First-principles data

B$_{4}$S$_{6}$Cl$_{4}$ in P1
functional: r2SCAN+D4
magnetic moment: 0.00 μB per formula unit

AuAlSe$_{2}$ in C2
functional: r2SCAN meta-GGA
magnetic moment: 0.00 μB per formula unit

V$_{6}$O$_{13}$ in C2/m
functional: revPBE
magnetic moment: 4.00 μB per formula unit

FePd$_{2}$Ga in P4/mmm
functional: DFT (PBEsol)
remark: another spin order may be lower
magnetic moment: 3.09 μB per formula unit

CsMn2Be2As3 in Pmma
functional: r2SCAN+rVV10
magnetic moment: 0.00 μB per formula unit

SrO$_{2}$ in P4$_{3}$32
functional: r2SCAN meta-GGA
magnetic moment: 0.00 μB per formula unit

BaSrRu$_{2}$O$_{6}$ in Fm$\bar{3}$m
functional: DFT (PBE)
remark: another spin order may be lower
magnetic moment: 3.22 μB per formula unit

Li$_{4}$Zn$_{3}$Ge in P$\bar{4}$m2
functional: r2SCAN meta-GGA
magnetic moment: 0.00 μB per formula unit

Ag$_{2}$GeS$_{3}$ in Cc
functional: r2SCAN meta-GGA
magnetic moment: 0.00 μB per formula unit

LaCoZn$_{6}$ in P4/mmm
functional: DFT-LDA
remark: not the ground state; doubtful
magnetic moment: 0.48 μB per formula unit

GeSi3C4 in P-4m2
functional: r2SCAN meta-GGA
magnetic moment: 0.00 μB per formula unit

Eu$_{2}$GaAl in R3m
functional: LDA (VWN)
remark: another spin order may be lower
magnetic moment: 14.65 μB per formula unit

LiCuTe in F$\bar{4}$3m
functional: r2SCAN meta-GGA
magnetic moment: 0.00 μB per formula unit

NiSc2O5 in P-1
functional: r2SCAN+U
magnetic moment: 0.00 μB per formula unit

Cs$_{7}$CuPb$_{8}$ in Pa$\bar{3}$
functional: r2SCAN+rVV10
magnetic moment: 0.00 μB per formula unit

thortveitite-type Mn$_{2}$P$_{2}$O$_{7}$
functional: DFT (PBE)
magnetic moment: 0.00 μB per formula unit